DFT results

amorphous Sb–Te–Se (32 at.% Sb, 55 at.% Te and 13 at.% Se) was studied in r2SCAN+rVV10 (remark: a learned potential made the glass), where its phonon entropy S_ph (T = 300 K) equals 6.01 k_B per atom and its vibrational zero-point energy equals 17.4 meV atom⁻¹.
Within PBEsol+DMFT, B2Cr2In (Cmmm, #65) (+1.5% [010] uniaxial strain) is found to have an electronic specific heat coefficient C_el/T of 12.085 mJ/(mol K²).
Within r2SCAN meta-GGA, CoPd2 (Immm) is found to have a ΔE_hull of 32 meV atom⁻¹, a cohesive energy (E_coh) of 4.30 eV/atom, a N(E_F) of 0.61 per eV per atom, a bare Sommerfeld coefficient of 4.29 mJ/(mol K²) and a density of 10.85 g/cc.
CrRuZn (I4mm) was studied in r2SCAN meta-GGA, where its ΔE_hull equals 68 meV atom⁻¹, its cohesive energy (E_coh) equals 3.76 eV/atom, its N(E_F) equals 0.33 per eV per atom, its bare Sommerfeld coefficient equals 2.37 mJ/(mol K²) and its density equals 9.02 g/cc.
Within PBEsol+DMFT, Ba2O6TaTi (P4/mmm, #123) is found to have an electronic specific heat coefficient C_el/T of 9.42 mJ/(mol K²).
NiPt5Sb (P4/mmm, #123) was studied in PBEsol+DMFT, where its electronic specific heat coefficient C_el/T equals 21.210 mJ/(mol K²).
Co4Pt (I4/m, #87) was studied in PBEsol+DMFT, where its electronic specific heat coefficient C_el/T equals 83.25 mJ/(mol K²).
Within r2SCAN meta-GGA, PdYZn2 (Cmcm, #63) is found to have a ΔE_hull of 19 meV atom⁻¹, a cohesive energy (E_coh) of 3.41 eV/atom, a N(E_F) of 0.54 per eV per atom, a bare Sommerfeld coefficient of 5.08 mJ/(mol K²) and a density of 7.46 g/cc.
CaCd2EuPb2 (P3m1, #156) was studied in r2SCAN meta-GGA, where its ΔE_hull equals 0.0 meV atom⁻¹, its cohesive energy (E_coh) equals 2.55 eV/atom, its N(E_F) equals 0.13 per eV per atom, its bare Sommerfeld coefficient equals 1.80 mJ/(mol K²), its density equals 8.09 g/cc and its formation energy with SOC equals -0.554 eV/atom.
LuRu2Zr (Fm-3m, #225) was studied in PET-OMAD-S (machine-learned potential), where its average linear thermal expansion coefficient at room temperature equals 8.368 10⁻⁶/K, its thermodynamic Grüneisen parameter γ_th at room temperature equals 1.742, its heat capacity at room temperature under constant pressure equals 96.68 J/(mol K) and its entropy at 298.15 K equals 139.96 J/(mol K).
Within r2SCAN meta-GGA, Pt3WZn2 (P4/mmm, #123) is found to have a ΔE_hull of 26 meV atom⁻¹, a cohesive energy (E_coh) of 5.14 eV/atom, a N(E_F) of 0.40 per eV per atom, a bare Sommerfeld coefficient of 5.64 mJ/(mol K²), a density of 17.09 g/cc and a formation energy with SOC of -0.457 eV/atom.
Within r2SCAN meta-GGA, Cu5Fe (Amm2, #38) is found to have a ΔE_hull of 98 meV atom⁻¹, a cohesive energy (E_coh) of 3.92 eV/atom, a N(E_F) of 0.49 per eV per atom, a bare Sommerfeld coefficient of 6.90 mJ/(mol K²) and a density of 8.91 g/cc.
MgPd2Sr (R-3m, #166) was studied in r2SCAN meta-GGA, where its ΔE_hull equals 67 meV atom⁻¹, its cohesive energy (E_coh) equals 3.52 eV/atom, its N(E_F) equals 0.42 per eV per atom, its bare Sommerfeld coefficient equals 4.00 mJ/(mol K²) and its density equals 5.82 g/cc.
Au14GaGe (Amm2, #38) was studied in r2SCAN meta-GGA, where its ΔE_hull equals 58 meV atom⁻¹, its cohesive energy (E_coh) equals 3.39 eV/atom, its N(E_F) equals 0.25 per eV per atom, its bare Sommerfeld coefficient equals 9.4 mJ/(mol K²), its density equals 17.2 g/cc and its formation energy with SOC equals 0.029 eV/atom.
Within r2SCAN meta-GGA, IrLa7Pt4 (Cm, #8) is found to have a ΔE_hull of 11 meV atom⁻¹, a cohesive energy (E_coh) of 5.81 eV/atom, a N(E_F) of 0.69 per eV per atom, a bare Sommerfeld coefficient of 19.6 mJ/(mol K²), a density of 9.13 g/cc and a formation energy with SOC of -0.996 eV/atom.
Ga2O4Zn (Imma, #74) was studied in r2SCAN meta-GGA, where its vibrational entropy at 50 K equals 4.9 J/(mol K), its vibrational entropy at 100 K equals 25.2 J/(mol K), its vibrational entropy at 200 K equals 77.0 J/(mol K), its vibrational entropy at 298 K equals 124.6 J/(mol K), its vibrational entropy at 600 K equals 229.6 J/(mol K) and its vibrational entropy at 1000 K equals 314.3 J/(mol K).
B8Ir6Ta7 (P6/m, #175) was studied in r2SCAN meta-GGA, where its ΔE_hull equals 68 meV atom⁻¹, its cohesive energy (E_coh) equals 7.75 eV/atom, its N(E_F) equals 0.34 per eV per atom, its bare Sommerfeld coefficient equals 16.6 mJ/(mol K²), its density equals 16.67 g/cc and its formation energy with SOC equals -0.703 eV/atom.
NiZn5 (R32) was studied in PBEsol+DMFT, where its electronic specific heat coefficient C_el/T equals 4.896 mJ/(mol K²).
Cu2LaSc (P4/mmm, #123) was studied in r2SCAN meta-GGA, where its ΔE_hull equals 42 meV atom⁻¹, its cohesive energy (E_coh) equals 4.11 eV/atom, its N(E_F) equals 0.75 per eV per atom, its bare Sommerfeld coefficient equals 7.08 mJ/(mol K²) and its density equals 6.41 g/cc.
Within PBEsol+DMFT, TiSn2NbSe3S5 (Pm) is found to have an electronic specific heat coefficient C_el/T of 6.61 mJ/(mol K²).
Cu2FeGe3 (Cmmm, #65) was studied in PBEsol+DMFT, where its electronic specific heat coefficient C_el/T equals 15.228 mJ/(mol K²).
CrFe3Zr4 (P4/mmm, #123) (at the lattice parameters of Ti4CrFe3) was studied in PBEsol+DMFT, where its electronic specific heat coefficient C_el/T equals 17.688 mJ/(mol K²).
Within PBEsol+DMFT, CrNi3S4 (P-43m, #215) is found to have an electronic specific heat coefficient C_el/T of 40.120 mJ/(mol K²).
Within r2SCAN meta-GGA, α-BW (I41/amd, #141) is found to have a superconducting energy gap of 0.19 meV, a relative spread of the superconducting gap of 48 %, a superconducting London penetration depth of 40 nm, a SC coherence length (ξ) of 530 nm, an electronic heat capacity coefficient renormalised by electron-phonon coupling of 1.9 mJ/(K² mol of formula units) and a D(E_F) including both spins of 0.28 per eV per atom. Measurements on it find a Sommerfeld coefficient of 2.12 mJ/(mol K²).
BCIrTh (P4/nmm, #129) was studied in r2SCAN meta-GGA, where its ΔE_hull equals 0.0 meV atom⁻¹, its cohesive energy (E_coh) equals 7.46 eV/atom, its N(E_F) equals 0.23 per eV per atom, its bare Sommerfeld coefficient equals 2.12 mJ/(mol K²), its density equals 12.88 g/cc and its formation energy with SOC equals -0.736 eV/atom.
BiMg2IrO8 (Cmmm) was studied in r2SCAN meta-GGA, where its heat capacity at constant volume (50 K) equals 30 J/(mol K), its heat capacity at constant volume (100 K) equals 83 J/(mol K), its heat capacity at constant volume (200 K) equals 172 J/(mol K), its heat capacity at constant volume (298 K) equals 222 J/(mol K), its heat capacity at constant volume (600 K) equals 275 J/(mol K) and its heat capacity at constant volume (1000 K) equals 290 J/(mol K).
Co2Mn2TiZr (P-4m2, #115) (2/2 superlattice) was studied in PBEsol+DMFT, where its electronic specific heat coefficient C_el/T equals 38.970 mJ/(mol K²).
As2Te4Zr5 (C2/m, #12) was studied in r2SCAN+rVV10, harmonic, at constant volume, where its isochoric heat capacity at 298 K from r2SCAN harmonic lattice dynamics equals 262 J/(mol K).
Within PBEsol+DMFT, CuHf5Mn4 (P4/mmm, #123) is found to have an electronic specific heat coefficient C_el/T of 44.77 mJ/(mol K²).
AuPtSb (C2/m, #12) was studied in r2SCAN meta-GGA, where its ΔE_hull equals 112 meV atom⁻¹, its cohesive energy (E_coh) equals 4.06 eV/atom, its N(E_F) equals 0.38 per eV per atom, its bare Sommerfeld coefficient equals 2.73 mJ/(mol K²), its density equals 14.49 g/cc and its formation energy with SOC equals -0.155 eV/atom.
Co2Se2Y7 (Imm2, #44) was studied in r2SCAN meta-GGA, where its ΔE_hull equals 32 meV atom⁻¹, its cohesive energy (E_coh) equals 4.71 eV/atom, its N(E_F) equals 0.58 per eV per atom, its bare Sommerfeld coefficient equals 15.1 mJ/(mol K²) and its density equals 5.44 g/cc.
Within r2SCAN meta-GGA, Co2Ga4RuY (R-3m, #166) is found to have a ΔE_hull of 114 meV atom⁻¹, a cohesive energy (E_coh) of 4.24 eV/atom, a N(E_F) of 0.41 per eV per atom, a bare Sommerfeld coefficient of 7.76 mJ/(mol K²) and a density of 7.86 g/cc.